Q: What does r2SCAN+rVV10 give for Si3N4 (10-10) (P31c) on top of WC (10-11) (P-6m2) (remark: an idealized interface; this method failed its lab check)?
A: The inverse interfacial capacitance density in the optical limit is -2.2 m²/F and the frozen-ion interfacial contribution to the equivalent oxide thickness is -0.8 Å.

Q: What does r2SCAN+rVV10 give for La2SiO5 (010) (P2_1/c) on top of W (100) (Im-3m) (remark: an idealized interface; this method failed its lab check)?
A: The inverse interfacial capacitance density in the optical limit is -3.0 m²/F and the frozen-ion interfacial contribution to the equivalent oxide thickness is -1.1 Å.